First-principles data

crystal, space group, theory, result
Pb2InO3F, No. 129, HISS, unit cell volume 223.0 Å³; number of atoms in the cell 14
SiC, Pmn21, DFT-r2SCAN, unit cell volume (Z = 12) 251.0 Å³; volume per atom 10.46 Å³